Computed values

According to r2SCAN, Au3In with 7/18 substitution of Au atoms by Ag and 2/6 substitution of In atoms by Bi has a relative volume of formation of -6.58 %, a formation energy (E_form) of -0.0857 eV/atom and an energy relative to competing phases of 0.0089 eV/atom.
At the r2SCAN level, In-substituted Ni3Sn (1 of 6 Sn sites) shows a relative volume of formation of -14.9 %, a formation energy (E_form) of -0.144 eV/atom and an energy relative to competing phases of 0.013 eV/atom.
At the r2SCAN level, NiSb with 2/10 substitution of Ni atoms by Pd and 1/10 substitution of Sb atoms by Sn shows a relative volume of formation of -16.4 %, a formation energy (E_form) of -0.290 eV/atom and an energy relative to competing phases of 0.015 eV/atom.
At the r2SCAN level, Cu5Zn8 with Pt on 2 of 10 Cu sites shows a relative volume of formation of -2.49 %, a formation energy (E_form) of -0.206 eV/atom and an energy relative to competing phases of 0.0049 eV/atom.
At the r2SCAN level, Sb-substituted Cu9In4 (2 of 16 In sites) shows a relative volume of formation of -9.90 %, a formation energy (E_form) of 0.00411 eV/atom and an energy relative to competing phases of 0.053 eV/atom.
According to r2SCAN, Ni3In with 7/18 substitution of Ni atoms by Au and 3/6 substitution of In atoms by Sb (remark: it fails the test of stability) has a relative volume of formation of -12.0 %, a formation energy (E_form) of -0.0255 eV/atom and an energy relative to competing phases of 0.11 eV/atom.
According to r2SCAN, CuSn with Pt on 4 of 10 Cu sites and In on 2 of 10 Sn sites has a relative volume of formation of -4.29 %, a formation energy (E_form) of -0.319 eV/atom and an energy relative to competing phases of 0.018 eV/atom.
According to r2SCAN, Pd-substituted Ni2In3 (2 of 8 Ni sites) has a relative volume of formation of -10.8 %, a formation energy (E_form) of -0.300 eV/atom and an energy relative to competing phases of 0.0080 eV/atom.
At the r2SCAN level, Ag-substituted AuSn (3 of 10 Au sites) shows a relative volume of formation of 2.44 %, a formation energy (E_form) of -0.140 eV/atom and an energy relative to competing phases of 0.015 eV/atom.
According to r2SCAN, Cu7In3 with 6/28 substitution of Cu atoms by Zn and 2/12 substitution of In atoms by Bi (remark: it fails the test of stability) has a relative volume of formation of -9.04 %, a formation energy (E_form) of 0.00822 eV/atom and an energy relative to competing phases of 0.066 eV/atom.
At the r2SCAN level, the NiSb2 crystal shows a relative volume of formation of -14.0 %, a formation energy (E_form) of -56.4 kJ/mol, an energy relative to competing phases of -6.6 kJ/mol, a tensile modulus of 124 GPa, a bulk modulus of elasticity of 96 GPa and an elastic shear modulus of 48 GPa.
At the r2SCAN level, PtSn with 1/10 substitution of Pt atoms by Zn and 3/10 substitution of Sn atoms by In shows a relative volume of formation of -3.70 %, a formation energy (E_form) of -0.606 eV/atom and an energy relative to competing phases of 0.037 eV/atom.